Simulation summary

Formula & Space group & Case & Functional & Remark & Result \\
\hline
Ca6GaN5 & P63/mcm & Ca on Ga's site & HSE06 & - & trap level Et − Ev (−/2+) 0.89 eV; trap depth Ec − Et (−/2+) 0.74 eV \\
InAlTe₃ & Cc & Teᵢ & r²SCAN+rVV10 with HSE06 band edges & - & trap level Et − Ev (+/2+) 0.11 eV; trap depth Ec − Et (+/2+) 1.49 eV; trap level Et − Ev (0/+) 0.23 eV; trap depth Ec − Et (0/+) 1.38 eV; trap level Et − Ev (2−/0) 1.55 eV; trap depth Ec − Et (2−/0) 0.06 eV \\
Ca₅Ge₃O₁₁ & P1̄ & Caᵢ & HSE06 & further charges may be stable & trap level Et − Ev (0/2+) 3.76 eV; trap depth Ec − Et (0/2+) 1.43 eV \\
Li₄P₂S₆ & P3̄m1 & As_S, atomic position 6i: 0.23, 0.77, 0.24 & r²SCAN with HSE06 band edges & - & trap level Et − Ev (2+/3+) 0.23 eV; trap depth Ec − Et (2+/3+) 3.49 eV; trap level Et − Ev (+/2+) 0.48 eV; trap depth Ec − Et (+/2+) 3.24 eV; trap level Et − Ev (0/+) 1.28 eV; trap depth Ec − Et (0/+) 2.45 eV \\
stibnite (Sb₂S₃) & - & Te_Sb, Wyckoff position 4c at (0.03, 0.25, 0.17) & r²SCAN+rVV10 with HSE06 band edges & - & trap level Et − Ev (−/+) 1.03 eV; trap depth Ec − Et (−/+) 0.79 eV \\
orthorhombic Ba2SiO4 & Pnma & O vacancy, site 4c at 0.49 0.25 0.58 & DD-RSH-CAM & further charges may be stable; From another starting structure this defect rearranged the whole cell, so a lower form exists, its energies are upper limits, and its levels may be wrong & trap level Et − Ev (2−/0) 7.28 eV; trap depth Ec − Et (2−/0) 0.93 eV \\
La₂Ti₂O₅S₂ & I4/mmm & Va_O, on the 8g position, fractional coordinates 0, 0.5, 0.09 & DD-RSH-CAM & further charges may be stable; By its imaginary polar vibration the perfect crystal would distort at 0 K, and these numbers are for the undistorted form & trap level Et − Ev (+/2+) 1.78 eV; trap depth Ec − Et (+/2+) 0.99 eV \\
CdInPSe & R3m & Va_Cd & r²SCAN+rVV10 with HSE06 band edges & further charges may be stable & trap level Et − Ev (2−/−) 0.94 eV; trap depth Ec − Et (2−/−) 0.43 eV \\
GaAs & - & Va_Ga-As_Ga pair & r2SCAN & As_Ga–v_Ga can rearrange into a lower defect & trap level Et − Ev (−/0) 0.17 eV; trap level Et − Ev (2−/−) 0.96 eV \\
Al2S3 & I41/amd & Ti on Al's site, site 16h at 0 0.02 0.67 & DD-RSH-CAM & - & trap level Et − Ev (0/+) 0.93 eV; trap depth Ec − Et (0/+) 2.14 eV; trap level Et − Ev (−/0) 2.57 eV \\
Si₂N₂O glass & - & C_Si, averaged over sites & r2SCAN & the same calculation in HSE06 failed its lab check in oxides; a learned potential made the glass & trap level Et − Ev (0/+) 0.09 eV; trap level Et − Ev (−/0) 2.74 eV; trap level Et − Ev (2−/−) 2.06 eV; trap level Et − Ev (2−/0) 2.40 eV \\
2H-WSe₂ & P6₃/mmc & Va_W-Mo_W pair & HSE06 & at or just beyond a band edge in HSE06 & trap level Et − Ev (0/+) 0.00 eV; trap depth Ec − Et (0/+) 1.45 eV \\
Ba₄Nb₂O₉ & P6₃/m & Cl_O, atomic position 12i: 0.11, 0.36, 0.61 & r²SCAN with HSE06 band edges & - & trap level Et − Ev (0/+) 3.72 eV; trap level Et − Ev (−/0) 4.14 eV \\
TmOI & P4/nmm & Mg_Tm & r²SCAN+rVV10 with HSE06 band edges & further charges may be stable; 4f levels left out & trap level Et − Ev (−/0) 0.70 eV; trap depth Ec − Et (−/0) 3.57 eV \\
MgGa₂SiAs₄ & I4̄2m & Sn_Ga & DD-RSH-CAM & - & trap level Et − Ev (0/+) 1.70 eV; trap depth Ec − Et (0/+) 0.01 eV \\
Ga₄GeSb₂Te & I4̄2m & Si_Ga & HSE06 & - & trap level Et − Ev (0/+) 0.91 eV; trap depth Ec − Et (0/+) 0.00 eV \\
rock-salt MgS & Fm-3m & N on S's site & r²SCAN with HSE06 band edges & - & trap level Et − Ev (−/0) 0.85 eV; trap depth Ec − Et (−/0) 2.95 eV \\
Zn₄V₂O₉ & P2₁ & Si_V, 2a (0.36, 0.19, 0.52) & HSE06 & - & trap level Et − Ev (−/0) 0.57 eV; trap depth Ec − Et (−/0) 3.42 eV \\
Sr2VN3 & C2/c & W on V's site & HSE06 & further charges may be stable & trap level Et − Ev (0/+) 2.36 eV; trap depth Ec − Et (0/+) 0.17 eV \\
Na₄CdU₃N₈ & R3̄m & Va_Cd & HSE06 & further charges may be stable & trap level Et − Ev (3+/4+) 0.29 eV; trap depth Ec − Et (3+/4+) 1.98 eV; trap level Et − Ev (2+/3+) 0.62 eV; trap depth Ec − Et (2+/3+) 1.65 eV; trap level Et − Ev (+/2+) 0.63 eV; trap depth Ec − Et (+/2+) 1.64 eV \\
Ag₃BO₃ & R3̄c & Va_Ag & r²SCAN with HSE06 band edges & further charges may be stable & trap level Et − Ev (−/0) 0.81 eV; trap depth Ec − Et (−/0) 1.40 eV \\
B₆O & R3̄m & N_O & HSE06 & - & trap level Et − Ev (−/0) 1.42 eV; trap depth Ec − Et (−/0) 1.39 eV \\
ordered ZnTe₀.₂Se₀.₈ & I4̄m2 & Li_Zn, 4e (0, 0, 0.4) & r²SCAN with HSE06 band edges & - & trap level Et − Ev (−/0) 0.09 eV; trap depth Ec − Et (−/0) 1.98 eV \\
Ca3Al2As4 & C2/c & Al on Ca's site, site 4e at 0 0.1 0.25 & DD-RSH-CAM & - & trap level Et − Ev (0/+) 0.99 eV; trap depth Ec − Et (0/+) 0.87 eV; trap level Et − Ev (−/0) 1.21 eV; trap depth Ec − Et (−/0) 0.65 eV \\